{"formula": "ZnScAlSe₃Te", "sg": "P1", "xc": "DFT (PBEsol)", "lowest Γ-point phonon frequency excluding acoustic modes (imaginary reported as negative) [1/cm]": 57.22, "one-third of the trace of the high-frequency dielectric tensor": 7.489, "polarization-averaged long-wavelength refractive index": 2.737}
{"formula": "TiRhAl", "sg": "P63/mmc", "xc": "DFT (PBEsol)", "lowest Γ-point phonon frequency excluding acoustic modes (imaginary reported as negative) [1/cm]": -40.87}
{"formula": "HfSnS₄", "sg": "P3m1", "case": "+4.5% uniaxial deformation along [11̄00], cell otherwise fixed", "xc": "PET-OMat-S+D3(BJ) (machine-learned potential)", "lowest Γ-point phonon frequency excluding acoustic modes (imaginary reported as negative) [1/cm]": 15.57}
{"formula": "BeCa₃O₄", "sg": "I4̄2m", "xc": "DFT (PBEsol)", "lowest Γ-point phonon frequency excluding acoustic modes (imaginary reported as negative) [1/cm]": 158.8, "one-third of the trace of the high-frequency dielectric tensor": 3.744, "polarization-averaged long-wavelength refractive index": 1.935, "birefringence Δn (ne − no)": -0.028}
{"formula": "Ag₂HgGeTe₄", "sg": "I4̄2m", "xc": "DFT-LDA", "lowest Γ-point phonon frequency excluding acoustic modes (imaginary reported as negative) [1/cm]": 24.73}
{"formula": "CoNiP", "sg": "P4/nmm", "xc": "MACE-MPA-0 (machine-learned potential)", "lowest Γ-point phonon frequency excluding acoustic modes (imaginary reported as negative) [1/cm]": 106.0}
{"formula": "TiS", "sg": "P63/mmc", "case": "-3.6% uniaxial strain along [1-100], other dimensions held", "xc": "PET-MAD-S 1.6 (machine-learned potential)", "lowest Γ-point phonon frequency excluding acoustic modes (imaginary reported as negative) [1/cm]": 228.1}
{"formula": "HfCuZn₆", "sg": "P4/mmm", "xc": "SevenNet-0 (machine-learned potential)", "remark": "doubtful: it relaxed to a cell whose proportions differ from the given one's by over 8%", "lowest Γ-point phonon frequency excluding acoustic modes (imaginary reported as negative) [1/cm]": 66.16}
{"formula": "Cd₄Bi₂O", "sg": "I4/mmm", "xc": "MACE-MPA-0 (machine-learned potential)", "lowest Γ-point phonon frequency excluding acoustic modes (imaginary reported as negative) [1/cm]": 30.16}
{"formula": "CuAlF₅", "sg": "Immm", "xc": "r2SCAN meta-GGA", "lowest Γ-point phonon frequency excluding acoustic modes (imaginary reported as negative) [1/cm]": -51.78}
{"formula": "cubic AlSb", "case": "under uniaxial strain of +1% in the [110] direction", "xc": "PBEsol+D3(BJ)", "lowest Γ-point phonon frequency excluding acoustic modes (imaginary reported as negative) [1/cm]": 327.3}
{"formula": "GeSiC", "sg": "P3m1", "case": "P = 6 GPa", "xc": "DFT (PBEsol)", "lowest Γ-point phonon frequency excluding acoustic modes (imaginary reported as negative) [1/cm]": 69.32}
{"formula": "BaCdPH", "sg": "P6₃mc", "xc": "DFT (PBEsol)", "lowest Γ-point phonon frequency excluding acoustic modes (imaginary reported as negative) [1/cm]": 60.83, "one-third of the trace of the high-frequency dielectric tensor": 8.883, "polarization-averaged long-wavelength refractive index": 2.981}
{"formula": "Ta2Mo9", "sg": "C2/m", "xc": "PET-OMat-S (machine-learned potential)", "lowest Γ-point phonon frequency excluding acoustic modes (imaginary reported as negative) [1/cm]": 105.0}
{"formula": "MgCd2Hg2Te5", "sg": "R3m", "xc": "r2SCAN meta-GGA", "lowest Γ-point phonon frequency excluding acoustic modes (imaginary reported as negative) [1/cm]": 16.57}
{"formula": "NiAgSn₈", "sg": "C222", "xc": "MACE-MPA-0 (machine-learned potential)", "lowest Γ-point phonon frequency excluding acoustic modes (imaginary reported as negative) [1/cm]": 30.29}
{"formula": "CsAuHgTe₂", "sg": "Cmme", "xc": "MACE-MPA-0 (machine-learned potential)", "lowest Γ-point phonon frequency excluding acoustic modes (imaginary reported as negative) [1/cm]": 10.85}
{"formula": "Ti₃MoN₂", "sg": "Imma", "case": "at the lattice parameters of HfTi₃N₂", "xc": "r2SCAN meta-GGA", "lowest Γ-point phonon frequency excluding acoustic modes (imaginary reported as negative) [1/cm]": 26.38}
{"formula": "LaThN₂I", "sg": "P2₁/m", "case": "P = 3 GPa", "xc": "DFT (PBEsol)", "lowest Γ-point phonon frequency excluding acoustic modes (imaginary reported as negative) [1/cm]": 47.86}
{"formula": "LaMoNAs", "sg": "P4/nmm", "xc": "DFT (PBEsol)", "lowest Γ-point phonon frequency excluding acoustic modes (imaginary reported as negative) [1/cm]": -101.4}
{"formula": "BeZnTe₂", "sg": "Pmn2₁", "case": "under uniaxial strain of +2.4% in the [001] direction", "xc": "r2SCAN meta-GGA", "lowest Γ-point phonon frequency excluding acoustic modes (imaginary reported as negative) [1/cm]": 54.57, "one-third of the trace of the high-frequency dielectric tensor": 7.372, "polarization-averaged long-wavelength refractive index": 2.715}
{"formula": "NbTaSi₂C₄", "sg": "P3m1", "case": "-2.4% uniaxial deformation along [112̄0], cell otherwise fixed", "xc": "r2SCAN meta-GGA", "lowest Γ-point phonon frequency excluding acoustic modes (imaginary reported as negative) [1/cm]": 78.53}
{"formula": "TaAu₂", "sg": "P6₃/mmc", "xc": "PET-OMat-S (machine-learned potential)", "lowest Γ-point phonon frequency excluding acoustic modes (imaginary reported as negative) [1/cm]": -25.74}
{"formula": "2-MnP₄", "case": "(010)-plane biaxial strain: +1%", "xc": "HSE06 hybrid DFT", "lowest Γ-point phonon frequency excluding acoustic modes (imaginary reported as negative) [1/cm]": 176.1}
{"formula": "Sc₂MoO₆", "sg": "I4̄2m", "xc": "DFT (PBEsol)", "lowest Γ-point phonon frequency excluding acoustic modes (imaginary reported as negative) [1/cm]": 100.3}
{"formula": "ZrTiSi", "sg": "P4/nmm", "xc": "PET-OMat-S (machine-learned potential)", "lowest Γ-point phonon frequency excluding acoustic modes (imaginary reported as negative) [1/cm]": 131.0}
{"formula": "HfNbMo₆", "sg": "P4/mmm", "xc": "DFT (PBEsol)", "lowest Γ-point phonon frequency excluding acoustic modes (imaginary reported as negative) [1/cm]": 124.3, "phonon contribution to the basal-plane electrical resistivity at 300 K [μΩ-cm]": 6.358, "phonon-limited electrical resistivity ρc at 300 K [μΩ-cm]": 6.221, "electron-phonon coupling constant λ": 0.321, "electron mean free path at 300 K [nm]": 12.27}
{"formula": "In₅As₄Sb", "sg": "I4̄", "case": "strained +2.4% in shear between [001] and [110]", "xc": "DFT (PBEsol)", "lowest Γ-point phonon frequency excluding acoustic modes (imaginary reported as negative) [1/cm]": 52.25}
{"formula": "HgGa₄P₄Se", "sg": "R3m", "case": "(0001)-plane biaxial strain: +1.5%, cell clamped out of plane", "xc": "PET-MAD-S 1.6 (machine-learned potential)", "lowest Γ-point phonon frequency excluding acoustic modes (imaginary reported as negative) [1/cm]": 26.13}
{"formula": "MgHfN₂", "sg": "R3̄m", "case": "P = 5 GPa", "xc": "SevenNet-l3i5 (machine-learned potential)", "lowest Γ-point phonon frequency excluding acoustic modes (imaginary reported as negative) [1/cm]": 169.6}
{"formula": "LaMgNi₂Ga₂", "sg": "P3̄m1", "case": "P = 9 GPa", "xc": "HSEsol", "lowest Γ-point phonon frequency excluding acoustic modes (imaginary reported as negative) [1/cm]": 114.0}
{"formula": "KLaS₂", "sg": "R3̄m", "case": "+3% uniaxial deformation along [11̄00], cell otherwise fixed", "xc": "r2SCAN meta-GGA", "lowest Γ-point phonon frequency excluding acoustic modes (imaginary reported as negative) [1/cm]": 86.38, "one-third of the trace of the high-frequency dielectric tensor": 4.300, "polarization-averaged long-wavelength refractive index": 2.074}